{"formula": "Zn2GeS4", "sg": "I-4", "xc": "r²SCAN", "shallow-donor binding energy in the hydrogenic effective-mass approximation [meV]": 51.0, "donor Bohr radius [angstrom]": 16.1, "static relative permittivity ε_r screening a point charge": 8.8}